Task: estimate the r2SCAN meta-GGA result for VPd5Cu2 intermetallic in P4/mmm, #123.
Answer: net magnetic moment 0.00 μB/formula unit

Q: What does GGA-PBEsol give for double perovskite Ba2FeMoO6 in Fm-3m?
A: The magnetic moment is 4.0 μB/formula unit.